DFT results

SrLaMo2O8 (#82), at 300 kelvin
functional: r2SCAN+U
lattice thermal conductivity (a): 3.3 W/(m K)
lattice thermal conductivity (b): 3.3 W/(m K)
lattice thermal conductivity (c): 2.7 W/(m K)

TaNb3Co4P4 (Pm), +2.25% shear strain between [100] and [001]
functional: r2SCAN meta-GGA
calculated band gap: 0.00 eV

ScTlSe2O8 (P-3m1)
functional: MACE-MPA-0 (machine-learned potential)
lowest optical phonon at the zone centre (negative if imaginary): -73.77 cm⁻¹

AlYZn4 (#191)
functional: r2SCAN meta-GGA
density: 6.044 g/cm³
mean distance to the nearest neighbour: 2.617 Å
lattice constant a: 4.230 Å
lattice constant c: 6.690 Å
mean distance from the Al site to its 14 nearest neighbours: 2.902 Å

K4ZnP2 (R-3m), at 300 K
functional: r2SCAN+rVV10
cubic forces at classical thermal displacements percent of harmonic: 25
four phonon percent of heat carrying phonons scattering: 10
tunnelling percent of conductivity: 9

Be4GeTe5 (#156), temperature: 300
functional: r2SCAN+rVV10
lattice thermal conductivity along c at 300 K by the Boltzmann equation in r2SCAN: 2.20 W/(m K)

Hf2ZrIrAg2Al3 (#38)
functional: r2SCAN meta-GGA
unscreened plasma energy of free electrons: 3.04 eV
least unscreened plasma energy over polarisations: 2.71 eV
lowest plasmon: 14.78 eV
plasmonic quality −ε1/ε2 at 633 nm: 0.03
sunlight absorbed by an opaque piece: 47 %
daylight through a 10 nm film: 30 %

YZrZn4 (#216), with the lattice vectors of YZrAl4
functional: HSE06 hybrid DFT
lowest optical phonon at the zone centre (negative if imaginary): 70.04 cm⁻¹

LaMn2AsN (#63)
functional: r2SCAN meta-GGA
density: 6.77 g/cm³
energy above competing phases: 15 meV/atom
cohesive energy: 4.63 eV/atom
states at Fermi level: 0.41 per eV per atom

AuInTe2 (#115)
functional: r2SCAN+rVV10
elastic constant (C11): 74.0 GPa
elastic constant (C12): 30.4 GPa
elastic constant (C13): 45.2 GPa
elastic constant (C33): 63.9 GPa
elastic constant (C44): 19.7 GPa
elastic constant (C66): 8.6 GPa

Y5Au2 (#15), (1 1 -3) facet
functional: r2SCAN meta-GGA
surface energy: 1.17 J/m2

Tc2PdPt8 (#12), element: Pt
functional: PBEsol, harmonic
root-mean-square displacement of Pt along one axis at 298 K by PBEsol: 0.058 Å

Sr2SnBi2 (#71)
functional: r2SCAN+rVV10
bulk modulus: 40 GPa

Sc4AgAl3 (I4/mmm)
functional: DFT (PBEsol)
lowest optical phonon at the zone centre (negative if imaginary): 56.92 cm⁻¹

Y8GeTe3S3 (R-3m)
functional: r2SCAN+rVV10
remark: metallic, and in good metals electrons carry most of the heat
bulk over shear modulus: 1.66
longitudinal sound speed: 4.90 km/s
transverse sound speed: 2.84 km/s
mean sound speed: 3.15 km/s
Debye temperature: 316 K
minimum lattice thermal conductivity: 0.67 W/(m K)

Ta6NbRh (#38)
functional: r2SCAN meta-GGA
bulk modulus: 213 GPa

RbNiTc2O8 (#12)
functional: r2SCAN+U
electrons per atom (filled shells, Rb 4p): 6.0
band centre from the Fermi level (filled shells, Rb 4p): -11.27 eV
electrons per atom (filled shells, Ni 3d): 8.2
band centre from the Fermi level (filled shells, Ni 3d): -4.54 eV
electrons per atom (filled shells, Tc 4d): 4.3
band centre from the Fermi level (filled shells, Tc 4d): -7.30 eV

SrLa2Zn6 (#191)
functional: r2SCAN meta-GGA
field gradient Vzz (Sr): 0.33 ×10²¹ V/m²
field gradient's asymmetry (Sr): 0.00
quadrupole coupling size (Sr): 2.47 MHz
highest NQR line (Sr): 0.412 MHz
field gradient Vzz (La): -0.90 ×10²¹ V/m²
field gradient's asymmetry (La): 0.00

GaAl5P5As (#8), under an applied pressure of 1 GPa
functional: DFT (PBEsol)
lowest optical phonon at the zone centre (negative if imaginary): 77.97 cm⁻¹
mean electronic relative permittivity: 8.865
long-wavelength refractive index (mean over directions): 2.977

Cu2SiTe3 (Cmc21)
functional: DFT (PBEsol)
remark: doubtful: the gap is so narrow that the bands may be inverted
mean electron mass: 0.34 m_e

C17H17NO3 (P21/m)
functional: r2SCAN+rVV10
mean electron mass: 9.60 m_e

Sr2Pd3CuSi4 (#115)
functional: r2SCAN meta-GGA
plasma frequency: 5.06 eV
rms Fermi velocity: 6.62 ×10⁵ m/s
resistivity times mean free path: 13.4 ×10⁻¹⁶ Ω m²
lowest plasma frequency: 3.93 eV
highest plasma frequency: 5.53 eV
resistivity times mean free path along best axis: 10.7 ×10⁻¹⁶ Ω m²

Hf2CN (#123)
functional: Meep, on r2SCAN
wire-grid extinction ratio at 365 nm: 13.2 dB
wire-grid transmittance at 365 nm: 72 %

Ca4N2S (#63)
functional: r2SCAN meta-GGA
rms displacement along one axis at 0 K (Ca): 0.049 Å
rms displacement along one axis at 0 K (N): 0.063 Å
rms displacement along one axis at 0 K (S): 0.054 Å